When Cs3SnS3 in C2/c is calculated with r2SCAN+rVV10, the mean Bader basin volume (Cs) is 38.1 Å³, the mean Bader basin volume (Sn) is 21.5 Å³ and the mean Bader basin volume (S) is 37.4 Å³.
When Rb2Li2TiSe4 in P42/mcm is calculated with r2SCAN+rVV10, the mean Bader basin volume (Rb) is 29.2 Å³, the mean Bader basin volume (Li) is 3.7 Å³, the mean Bader basin volume (Ti) is 10.8 Å³ and the mean Bader basin volume (Se) is 43.2 Å³.
We ran r²SCAN on Ag5GaAl2 in Immm and found that its mean Bader basin volume (Ag) is 18.4 Å³, its mean Bader basin volume (Ga) is 19.9 Å³ and its mean Bader basin volume (Al) is 12.5 Å³.
We ran r2SCAN+rVV10 on LiTl3Se2 in C2/m and found that its mean Bader basin volume (Li) is 3.9 Å³, its mean Bader basin volume (Tl) is 33.0 Å³ and its mean Bader basin volume (Se) is 35.6 Å³.